PtGaCrO6 (space group P42nm)
functional: DFT-r2SCAN
Pt-projected spin moment magnitude from a calculation with spin-orbit coupling: 0.17 Bohr magnetons
Cr-projected spin moment magnitude from a calculation with spin-orbit coupling: 1.53 Bohr magnetons
spin contribution to the total magnetic moment with SOC: 1.03 μB per formula unit

Rb₂PaF₆ (space group P4₂/mnm)
functional: DFT-r2SCAN
Pa-projected spin moment magnitude from a calculation with spin-orbit coupling: 0.74 Bohr magnetons
spin contribution to the total magnetic moment with SOC: 0.95 μB per formula unit

CePtCd (space group P6̄2m)
functional: DFT-r2SCAN
Ce-projected spin moment magnitude from a calculation with spin-orbit coupling: 0.95 Bohr magnetons
spin contribution to the total magnetic moment with SOC: 1.10 μB per formula unit

Tl₂AuCl₄ (space group P4/mmm)
functional: r2SCAN+rVV10
Au-projected spin moment magnitude from a calculation with spin-orbit coupling: 0.41 Bohr magnetons

Co2Fe3Sb(PO4)6 (space group P1)
functional: r2SCAN+U
Co-projected spin moment magnitude from a calculation with spin-orbit coupling: 2.67 Bohr magnetons
Fe-projected spin moment magnitude from a calculation with spin-orbit coupling: 4.02 Bohr magnetons
spin contribution to the total magnetic moment with SOC: 1.00 μB per formula unit

Na₂SrNpTe₄ (space group P2/m)
functional: r2SCAN+rVV10
Np-projected spin moment magnitude from a calculation with spin-orbit coupling: 3.14 Bohr magnetons

HfCrMn (space group Imma)
functional: DFT-r2SCAN
Cr-projected spin moment magnitude from a calculation with spin-orbit coupling: 2.55 Bohr magnetons
Mn-projected spin moment magnitude from a calculation with spin-orbit coupling: 2.87 Bohr magnetons
spin contribution to the total magnetic moment with SOC: 0.05 μB per formula unit

Y₆TcI₁₀ (space group P1̄)
functional: r2SCAN+rVV10
Y-projected spin moment magnitude from a calculation with spin-orbit coupling: 0.15 Bohr magnetons
Tc-projected spin moment magnitude from a calculation with spin-orbit coupling: 0.24 Bohr magnetons